First-principles data

## Pb2Ti3O8 [#12]
HSE results
computed E_g (direct): 3.091 eV

## MgZn4S3Se2 [#160]
HSE results
computed E_g (direct): 2.679 eV